[r2SCAN+rVV10] Cs2LiTbCl6 [#225] (remark: 4f moments left out): total spin moment = 0.00 μB/formula unit
[DFT-r2SCAN] chalcopyrite ZnSnN2: net moment = 0.00 μB/formula unit
[DFT-r2SCAN] Ge2WO5 [#14]: total magnetic moment = 0.00 μB per formula unit
[DFT-r2SCAN] ZnSc2O4 [Fd-3m]: total magnetic moment per formula unit = 0.00 μB
[PBE+U] Cs2KCr2F9 [#194]: total spin moment = 0.00 μB per formula unit
[DFT-r2SCAN] YIr3Ga2 [#191]: net moment per formula unit = 0.00 μB
[DFT-r2SCAN] Li3Fe4SnO8 [#2] (remark: another spin order may be lower): magnetic moment = 0.74 μB per formula unit
[r2SCAN+rVV10] ScAl2N3 [#160]: net moment = 0.00 μB/formula unit
[r2SCAN+D4] GaTeCl [#31]: magnetic moment per formula unit = 0.00 μB
[DFT-r2SCAN] MnO [#131] (remark: not the ground state): net moment = 3.55 μB/formula unit
[DFT (LDA)] Fe6ZnGe [#10] (remark: another spin order may be lower): total spin moment = 13.63 μB per formula unit
[r2SCAN+U] Ba7Cu4Ir4SbO24 [#1] (remark: the magnetic order is undecided): magnetic moment = 0.00 μB per formula unit
[r2SCAN+U] K2FeIO6 [#164]: net moment = 0.00 μB/formula unit
[DFT-r2SCAN] Ga5Al4As5Te6 [#5]: magnetic moment = 0.00 μB/formula unit
[DFT-r2SCAN] Li3RhPd2 [#187] (remark: the magnetic order is undecided): net moment per formula unit = 0.16 μB
[r2SCAN+rVV10] MgWO4 [#18]: magnetic moment = 0.00 μB per formula unit
[DFT-r2SCAN] AgCd2InSe4 [I-42m]: magnetic moment = 0.00 μB/formula unit
[DFT-r2SCAN] NdTm3S6 [#11] (remark: 4f moments left out): total magnetic moment per formula unit = 0.00 μB
[DFT-r2SCAN] YNi2Ge [P63/mmc]: net moment per formula unit = 0.00 μB
[DFT-r2SCAN] Nd8O9Se3 [#11] (remark: 4f moments left out): M_tot = 0.00 μB per formula unit
[DFT-r2SCAN] KAu3S2 [P63/mmc]: total magnetic moment = 0.00 μB per formula unit
[DFT-r2SCAN] SrAuBi [#216]: total magnetic moment = 0.00 μB/formula unit
[DFT-HSE06] La2FeCoO6 [#148]: total magnetic moment per formula unit = 5.0 μB
[r2SCAN+rVV10] Mg3CdTe4 [#215]: magnetic moment per formula unit = 0.00 μB